At the r2SCAN level, NiPt$_{3}$B [R$\bar{3}$m, #166] shows an E_above_hull of 72 meV/atom, a cohesive energy of 5.73 eV atom⁻¹, a D(E$_{F}$) of 0.29 per eV per atom, a γ$_{band}$ of 3.45 mJ/(mol K²), a calculated density of 15.88 g/cm3 and an energy of formation including the spin-orbit interaction of -0.128 eV atom⁻¹.
At the r2SCAN level, V$_{3}$WCr$_{2}$ [P4/mmm, #123] shows an E_above_hull of 42 meV/atom, a cohesive energy of 4.82 eV atom⁻¹, a D(E$_{F}$) of 0.82 per eV per atom, a γ$_{band}$ of 11.64 mJ/(mol K²), a calculated density of 9.14 g/cm3 and an energy of formation including the spin-orbit interaction of 0.012 eV atom⁻¹.
At the r2SCAN, quasi-harmonic to first order, at constant pressure, with the electrons' part, if any level, pyrochlore gadolinium digermanate (Gd2Ge2O7) shows a C$_{P}$ (r²SCAN, T = 300 K) of 210 J/(mol K).
At the harmonic phonons in HSE06 (as a correction to r2SCAN's) level, strontium yttrate (SrY2O4) [Pnma, #62] shows a vibrational contribution to the entropy at T = 298 K at the HSE06 level of 158.9 J/(mol K), a HSE06 harmonic constant-volume heat capacity C$_{V}$ at 298 K of 145.6 J/(mol K), a first phononic band gap edge ratio ω$_{top}$/ω$_{bottom}$ from HSE06 (1 when there is no gap) of 1.09, a highest zone-centre mode wavenumber from HSE06 neglecting LO/TO splitting of 623 cm⁻¹, a minimum phonon frequency ω$_{min}$ from the HSE06 hybrid functional (negative if imaginary, otherwise 0) of 0 cm⁻¹ and a minimum Γ-point optical mode frequency with the HSE06 hybrid functional (imaginary modes negative) of 68 cm⁻¹.
At the r2SCAN level, SrY$_{3}$(BO$_{3}$)$_{4}$ [R32, #155] shows an E_above_hull of 81 meV/atom, a cohesive energy of 6.78 eV atom⁻¹, a D(E$_{F}$) of 0.45 per eV per atom, a γ$_{band}$ of 21.4 mJ/(mol K²) and a calculated density of 3.79 g/cm3.
At the PBEsol level, GaAlN$_{2}$ [R3m, #160] shows a lowest Γ-point phonon frequency excluding acoustic modes (imaginary reported as negative) of 111.9 cm⁻¹, an average linear CTE at room temperature of 3.539 ppm/°C, a linear thermal expansion coefficient perpendicular to the c axis at room temperature of 3.557 ppm/°C, a linear thermal expansivity along c at room temperature of 3.501 ppm/°C, a macroscopic Grüneisen parameter at room temperature of 0.826 and a C$_{p}$ at room temperature of 66.24 J/(mol K).
According to r2SCAN, Ba3SrRe2O9 [P63/m] has a heat capacity C$_{v}$ at 50 K of 86 J/(mol K), a heat capacity C$_{v}$ at 100 K of 171 J/(mol K), a heat capacity C$_{v}$ at 200 K of 266 J/(mol K), a heat capacity C$_{v}$ at 298 K of 310 J/(mol K), a heat capacity C$_{v}$ at 600 K of 356 J/(mol K) and a heat capacity C$_{v}$ at 1000 K of 368 J/(mol K).
According to r2SCAN+U, AgMgCrF$_{6}$ [P$\bar{3}$1c, #163] has a phonon contribution to the entropy (T = 50 K) of 23.4 J/(mol K), a phonon contribution to the entropy (T = 100 K) of 67.5 J/(mol K), a phonon contribution to the entropy (T = 200 K) of 151.2 J/(mol K), a phonon contribution to the entropy (T = 298 K) of 219.6 J/(mol K), a phonon contribution to the entropy (T = 600 K) of 360.0 J/(mol K) and a phonon contribution to the entropy (T = 1000 K) of 471.6 J/(mol K).
At the r2SCAN, harmonic level, PtSe [P4$_{2}$/mmc, #131] shows an upper-to-lower edge frequency ratio of the lowest phonon band gap (r2SCAN, 1 if no gap) of 1.09, a zero-point energy (r2SCAN) of 31.6 meV/atom and a r2SCAN vibrational entropy at 298 K of 69.2 J/(mol K).
At the PBEsol+DMFT level, Ru$_{8}$Co [I4/mmm, #139] shows a γ$_{el}$ of 81.522 mJ/(mol K²).
At the PBEsol+DMFT level, SrRhBi [P2$_{1}$/m, #11] shows a γ$_{el}$ of 4.563 mJ/(mol K²).
At the r2SCAN level, Tl2CrO4 [C2/m] shows a phonon contribution to the entropy (T = 50 K) of 60.9 J/(mol K), a phonon contribution to the entropy (T = 100 K) of 117.6 J/(mol K), a phonon contribution to the entropy (T = 200 K) of 193.2 J/(mol K), a phonon contribution to the entropy (T = 298 K) of 245.7 J/(mol K), a phonon contribution to the entropy (T = 600 K) of 352.1 J/(mol K) and a phonon contribution to the entropy (T = 1000 K) of 436.8 J/(mol K). In the lab, Tl2CrO4 (orthorhombic, Pnma) shows a standard entropy of 247 J/(mol K) (298 K).
According to r2SCAN+rVV10, harmonic, Bi$_{2}$OS$_{2}$ [P4/nmm, #129] has an upper-to-lower edge frequency ratio of the lowest phonon band gap (r2SCAN, 1 if no gap) of 1, a zero-point energy (r2SCAN) of 33.7 meV/atom and a r2SCAN vibrational entropy at 298 K of 176.5 J/(mol K).
At the r2SCAN level, Er$_{5}$Pt$_{2}$Bi [I4/mcm, #140] (remark: 4f levels left out) shows an E_above_hull of 14 meV/atom, a D(E$_{F}$) of 0.73 per eV per atom, a γ$_{band}$ of 13.84 mJ/(mol K²), a calculated density of 11.85 g/cm3 and an energy of formation including the spin-orbit interaction of -1.051 eV atom⁻¹.
At the r2SCAN level, MgTiPd$_{2}$Al$_{2}$ [P$\bar{3}$m1, #164] shows an E_above_hull of 96 meV/atom, a cohesive energy of 4.25 eV atom⁻¹, a D(E$_{F}$) of 0.58 per eV per atom, a γ$_{band}$ of 8.16 mJ/(mol K²) and a calculated density of 5.90 g/cm3.
According to r2SCAN, Nb2PdSn [P4/mmm] has an E_above_hull of 42 meV/atom, a cohesive energy of 5.35 eV atom⁻¹, a D(E$_{F}$) of 0.84 per eV per atom, a γ$_{band}$ of 7.92 mJ/(mol K²), a calculated density of 9.64 g/cm3 and an energy of formation including the spin-orbit interaction of -0.288 eV atom⁻¹.
At the PET-MAD, by thermodynamic integration level, Ti$_{3}$Os$_{5}$Ge$_{2}$ [R$\bar{3}$m, #166] shows a melting temperature from a universal interatomic potential of 2018 K, a heat of fusion by a universal potential of 441 kJ/mol and a volume change on melting (universal potential) of 10.8 %.
According to r2SCAN+U, YbUSi2O7 [C2] has an E_above_hull of 1 meV/atom, a D(E$_{F}$) of 0.46 per eV per atom, a γ$_{band}$ of 11.8 mJ/(mol K²), a calculated density of 6.46 g/cm3 and a DOS at the Fermi level (SOC included) of 0.55 per eV per atom.
At the r2SCAN+rVV10 level, a-Si–N–Al (36.6 at.% Si, 56.1 at.% N and 7.3 at.% Al) (remark: a learned potential made the glass) shows a lattice vibrational entropy at room temperature of 1.20 k_B per atom and an E$_{ZPE}$ of 110 meV/atom.
According to r2SCAN+rVV10, glassy (Nb$_{0.83}$Ta$_{0.17}$)$_{2}$O$_{5}$ (remark: a learned potential made the glass) has a lattice vibrational entropy at room temperature of 2.41 k_B per atom and an E$_{ZPE}$ of 71.1 meV/atom.
According to r2SCAN+U, AgNiInF$_{6}$ [P$\bar{3}$1c, #163] has a phonon contribution to the entropy (T = 50 K) of 32.4 J/(mol K), a phonon contribution to the entropy (T = 100 K) of 85.5 J/(mol K), a phonon contribution to the entropy (T = 200 K) of 180.9 J/(mol K), a phonon contribution to the entropy (T = 298 K) of 253.8 J/(mol K), a phonon contribution to the entropy (T = 600 K) of 398.7 J/(mol K) and a phonon contribution to the entropy (T = 1000 K) of 510.3 J/(mol K).
At the PBEsol+DMFT level, Fe$_{3}$PtB$_{2}$ [Fmm2, #42] (constrained to the Fe$_{3}$NiB$_{2}$ lattice) shows a γ$_{el}$ of 70.38 mJ/(mol K²).
At the r2SCAN level, MnNi$_{6}$As [P4/mmm, #123] shows an E_above_hull of 32 meV/atom, a cohesive energy of 4.42 eV atom⁻¹, a D(E$_{F}$) of 0.55 per eV per atom, a γ$_{band}$ of 10.40 mJ/(mol K²) and a calculated density of 8.92 g/cm3.
According to PBEsol+DMFT, an Ir$_{3}$Co$_{2}$(10$\bar{1}$1) slab [R$\bar{3}$m, #166] (6.9 Å thick) has a γ$_{el}$ of 57.35 mJ/(mol K²).
According to PBEsol+DMFT, LaNi$_{2}$AsN [Cmcm, #63] has a γ$_{el}$ of 10.980 mJ/(mol K²).
At the r2SCAN level, YNiIn2 [Cmcm] shows an E_above_hull of 0.0 meV/atom, a cohesive energy of 3.93 eV atom⁻¹, a D(E$_{F}$) of 0.41 per eV per atom, a γ$_{band}$ of 3.88 mJ/(mol K²) and a calculated density of 7.61 g/cm3.
At the r2SCAN level, LaNiAuSi$_{2}$ [I$\bar{4}$m2, #119] shows an E_above_hull of 63 meV/atom, a cohesive energy of 4.97 eV atom⁻¹, a D(E$_{F}$) of 0.43 per eV per atom, a γ$_{band}$ of 5.05 mJ/(mol K²), a calculated density of 8.36 g/cm3 and an energy of formation including the spin-orbit interaction of -0.716 eV atom⁻¹.
At the r2SCAN level, YRh$_{2}$Zn [P4/mmm, #123] shows an E_above_hull of 14 meV/atom, a cohesive energy of 4.79 eV atom⁻¹, a D(E$_{F}$) of 0.38 per eV per atom, a γ$_{band}$ of 3.60 mJ/(mol K²) and a calculated density of 9.19 g/cm3.
According to r2SCAN+rVV10, Fr$_{4}$Ag$_{3}$Cl$_{10}$ [I4/mmm, #139] has an E_above_hull of 8 meV/atom, a D(E$_{F}$) of 0.28 per eV per atom, a γ$_{band}$ of 11.2 mJ/(mol K²), a calculated density of 5.24 g/cm3 and an energy of formation including the spin-orbit interaction of -1.479 eV atom⁻¹.
At the r2SCAN level, Mg$_{4}$Ru$_{5}$P$_{2}$ [Pbam, #55] shows an E_above_hull of 31 meV/atom, a cohesive energy of 4.49 eV atom⁻¹, a D(E$_{F}$) of 0.49 per eV per atom, a γ$_{band}$ of 12.6 mJ/(mol K²) and a calculated density of 6.74 g/cm3.
According to r2SCAN, Na$_{3}$MnAs$_{2}$ [Ibam, #72] has an E_above_hull of 68 meV/atom, a cohesive energy of 2.58 eV atom⁻¹, a D(E$_{F}$) of 0.22 per eV per atom, a γ$_{band}$ of 3.06 mJ/(mol K²) and a calculated density of 3.17 g/cm3.
At the r2SCAN level, MnIn2Zr2S6 [C2/m] shows a heat capacity C$_{v}$ at 50 K of 95 J/(mol K), a heat capacity C$_{v}$ at 100 K of 173 J/(mol K), a heat capacity C$_{v}$ at 200 K of 238 J/(mol K), a heat capacity C$_{v}$ at 298 K of 256 J/(mol K), a heat capacity C$_{v}$ at 600 K of 270 J/(mol K) and a heat capacity C$_{v}$ at 1000 K of 273 J/(mol K).